Simulation summary

Crystal	Symmetry	Theory	N(EF) [per eV per atom]
Ag1 Al4 Ba2 Ga3	P-4m2, #115	r2SCAN	0.35